When orthorhombic CaIn<sub>6</sub>Ir<sub>6</sub> (Immm, orthorhombic) is calculated with r2SCAN, the D(E<sub>F</sub>) is 0.73 per eV per atom.
When cubic SbTa<sub>3</sub> (Pm-3n, cubic) is calculated with r2SCAN, the D(E<sub>F</sub>) is 0.30 per eV per atom.
When LiCe2O2S2 (C2/m) is calculated with r2SCAN, the D(E<sub>F</sub>) is 0.85 per eV per atom.
When orthorhombic Ba<sub>2</sub>Bi<sub>4</sub>PdRh (Amm2, orthorhombic) is calculated with r2SCAN+rVV10, the D(E<sub>F</sub>) is 0.39 per eV per atom.
When Ta4Nb2Zn3C3 (C2/c) is calculated with r2SCAN, the D(E<sub>F</sub>) is 0.25 per eV per atom.
We ran r2SCAN on rhombohedral Ga<sub>3</sub>Pd<sub>4</sub> (R-3, rhombohedral) and found that its D(E<sub>F</sub>) is 0.31 per eV per atom.
When orthorhombic HfMn<sub>6</sub>Ta<sub>5</sub> (Cmmm, orthorhombic) is calculated with r2SCAN, the D(E<sub>F</sub>) is 0.37 per eV per atom.
We ran r2SCAN on orthorhombic IrN<sub>4</sub>Zr<sub>6</sub> (Cmcm, orthorhombic) and found that its D(E<sub>F</sub>) is 0.37 per eV per atom.
We ran r2SCAN on rhombohedral Ag<sub>2</sub>Ca<sub>4</sub>GaZn (R-3m, rhombohedral) and found that its D(E<sub>F</sub>) is 0.47 per eV per atom.
When monoclinic Fe<sub>2</sub>IrRh<sub>6</sub> (C2/m, monoclinic) is calculated with r2SCAN, the D(E<sub>F</sub>) is 1.05 per eV per atom.
We ran r2SCAN on orthorhombic B<sub>6</sub>Cr<sub>5</sub> (Cmmm, orthorhombic) and found that its D(E<sub>F</sub>) is 0.48 per eV per atom.
When tetragonal La<sub>2</sub>MgNi<sub>4</sub>Sb<sub>3</sub> (P-4m2, tetragonal) is calculated with r2SCAN, the D(E<sub>F</sub>) is 0.56 per eV per atom.
We ran r2SCAN on monoclinic Co<sub>3</sub>FeIr (C2/m, monoclinic) and found that its D(E<sub>F</sub>) is 0.69 per eV per atom.
We ran r2SCAN on Sr4CdTl3 (I4/mmm) and found that its D(E<sub>F</sub>) is 0.57 per eV per atom.
We ran r2SCAN on orthorhombic Al<sub>3</sub>Ti<sub>2</sub>V<sub>2</sub> (Cmmm, orthorhombic) and found that its D(E<sub>F</sub>) is 0.79 per eV per atom.
We ran r2SCAN on orthorhombic AsNi<sub>2</sub>Sn (Pmmn, orthorhombic) and found that its D(E<sub>F</sub>) is 0.62 per eV per atom.
We ran r2SCAN on Co13Rh3 (P-6m2) and found that its D(E<sub>F</sub>) is 0.71 per eV per atom.
When Zr2Ti4Ga3C3 (C2/c) is calculated with r2SCAN, the D(E<sub>F</sub>) is 0.40 per eV per atom.
When tetragonal BaGaOSr<sub>2</sub> (P4/mmm, tetragonal) is calculated with r2SCAN+rVV10, the D(E<sub>F</sub>) is 0.41 per eV per atom.
We ran r2SCAN on ScZr2Pt (Immm) and found that its D(E<sub>F</sub>) is 0.62 per eV per atom.
We ran r2SCAN on monoclinic LaMg<sub>9</sub>Rh<sub>3</sub> (C2/m, monoclinic) and found that its D(E<sub>F</sub>) is 0.67 per eV per atom.
We ran r2SCAN on orthorhombic C<sub>3</sub>RuSc<sub>3</sub> (Cmcm, orthorhombic) and found that its D(E<sub>F</sub>) is 0.64 per eV per atom.
When LaNi10Si2 (Immm) is calculated with r2SCAN, the D(E<sub>F</sub>) is 0.74 per eV per atom.
When CoNi14Cu (Amm2) is calculated with r2SCAN, the D(E<sub>F</sub>) is 1.14 per eV per atom.
When SrAuZn2Sn (Imm2) is calculated with r2SCAN, the D(E<sub>F</sub>) is 0.41 per eV per atom.
When Sr2Pt3CuGe4 (P-4m2) is calculated with r2SCAN, the D(E<sub>F</sub>) is 0.41 per eV per atom.
We ran r2SCAN+rVV10 on monoclinic Au<sub>2</sub>Bi<sub>2</sub>In<sub>2</sub>Pt (C2/m, monoclinic) and found that its D(E<sub>F</sub>) is 0.31 per eV per atom.
We ran r2SCAN on orthorhombic Au<sub>2</sub>CaIn<sub>4</sub> (Cmmm, orthorhombic) and found that its D(E<sub>F</sub>) is 0.29 per eV per atom.
We ran r2SCAN on orthorhombic CaSn<sub>4</sub> (Imma, orthorhombic) and found that its D(E<sub>F</sub>) is 0.43 per eV per atom.
When orthorhombic AlMnTi (Amm2, orthorhombic) is calculated with r2SCAN, the D(E<sub>F</sub>) is 0.69 per eV per atom.
We ran r2SCAN on NdZn11 (I41/amd) and found that its D(E<sub>F</sub>) is 0.22 per eV per atom.
When orthorhombic Ca<sub>7</sub>Ga<sub>3</sub>N<sub>2</sub> (Cmmm, orthorhombic) is calculated with r2SCAN, the D(E<sub>F</sub>) is 0.46 per eV per atom.